[r2SCAN] LaZn2As2 (P-3m1, trigonal): volume of the conventional unit cell = 110.1 Å³, number of formula units Z = 1
[PET-OMAD-S (machine-learned potential)] Mg2SiGePSb3 (P1, triclinic): volume of the conventional unit cell = 222.1 Å³, number of formula units Z = 1
[r2SCAN] Zr2BeAs (P21/m, monoclinic): volume of the conventional unit cell = 136.2 Å³, number of atoms in the cell = 8, volume per atom = 17.02 Å³
[r2SCAN+U] CeTiF6 (Immm): volume of the conventional unit cell (Z = 2) = 314.7 Å³, volume per atom = 19.67 Å³
[PET-OMAD-S (machine-learned potential)] CaRh2GaGe (P4/nmm, tetragonal): volume of the conventional unit cell = 174.7 Å³, number of atoms in the cell = 10
[GFN1-xTB (tight binding)] W2SSe3 (P-3m1, trigonal): volume of the conventional unit cell = 220.0 Å³, number of formula units Z = 2
[r2SCAN+D3(BJ)-ATM] NaAgAl2S2Te2 (C2, monoclinic): volume of the conventional unit cell = 412.0 Å³, number of formula units Z = 2, volume per atom = 25.75 Å³
[r2SCAN] LaFe2Sn2 (I4/mmm): volume of the conventional unit cell (Z = 2) = 220.9 Å³
[r2SCAN+U+rVV10] columbite-type NiV2O6 (Pbcn, orthorhombic): volume of the conventional unit cell (Z = 4) = 350.6 Å³, volume per atom = 9.740 Å³
[SevenNet-0 (machine-learned potential)] LuYSn6 (P4/mmm, tetragonal): volume of the conventional unit cell = 209.1 Å³, number of atoms in the cell = 8
[HSE06] A15 V3Sn (Pm-3n): volume of the conventional unit cell (8 atoms) = 118.4 Å³
[r2SCAN+rVV10] YRh2Zn3 (P6/mmm, hexagonal): volume of the conventional unit cell = 97.80 Å³, number of formula units Z = 1, volume per atom = 16.30 Å³